First-principles data

Q: What does DFT (r2SCAN) give for WPd6In (P4/mmm, no. 123)?
A: The unit cell volume (Z = 1) is 123.3 Å³.

Task: estimate the DFT (r2SCAN) result for GeAs (C2/m, no. 12).
Answer: cell volume V 597.8 Å³ and number of formula units Z 12

Task: estimate the SevenNet-0 (machine-learned potential) result for GaPO4 (I-4).
Answer: unit-cell volume 188.8 Å³ and number of formula units Z 2

Q: What does DFT (r2SCAN) give for Ra2ZrS4 (I4/mmm, no. 139)?
A: The unit cell volume (14 atoms) is 408.9 Å³ and the volume per atom is 29.21 Å³.

Q: What does DFT (PBEsol) give for K3Ba6SbP2O3 (C2/m, no. 12)?
A: The cell volume is 843.6 Å³ and the number of atoms in the cell is 30.

Q: What does vdW-DF-cx give for BaCrPO6 (P312)?
A: The unit-cell volume (Z = 1) is 115.2 Å³.

Task: estimate the hybrid DFT (HSE06) result for K2CdGeO4 (I-4, no. 82).
Answer: unit cell volume (Z = 2) 271.9 Å³

Q: What does DFT (r2SCAN) give for Hf4Os2Ir5Si6 (I4/mmm)?
A: The unit cell volume (Z = 2) is 518.5 Å³.